Calculated properties

Ga2Sr2Ba (P4/mbm)
functional: DFT-r2SCAN
barium electric field gradient (V_zz): 8.86 ×10²¹ V/m²
asymmetry parameter of the electric field gradient at Ba: 0.00
size of the Ba NMR quadrupolar coupling C_Q: 50.6 MHz
highest ν_NQR(Ba): 25.3 MHz
strontium electric field gradient (V_zz): 5.61 ×10²¹ V/m²
asymmetry parameter of the electric field gradient at Sr: 0.04

Y3Se2 (R-3m)
functional: r2SCAN+rVV10
selenium electric field gradient (V_zz): 1.57 ×10²¹ V/m²
asymmetry parameter of the electric field gradient at Se: 0.00

HgBeTe2 (P-4m2)
functional: r2SCAN+rVV10
beryllium electric field gradient (V_zz): 0.133 ×10²¹ V/m²
asymmetry parameter of the electric field gradient at Be: 0.00
size of the Be NMR quadrupolar coupling C_Q: 0.170 MHz
highest ν_NQR(Be): 0.085 MHz
tellurium electric field gradient (V_zz): 4.87 ×10²¹ V/m²

NbPbRbS4 (P21/m)
functional: r2SCAN+rVV10
rubidium electric field gradient (V_zz): -1.25 ×10²¹ V/m²
asymmetry parameter of the electric field gradient at Rb: 0.71
size of the Rb NMR quadrupolar coupling C_Q: 4.04 MHz
highest ν_NQR(Rb): 2.19 MHz
lead electric field gradient (V_zz): 19.9 ×10²¹ V/m²
asymmetry parameter of the electric field gradient at Pb: 0.26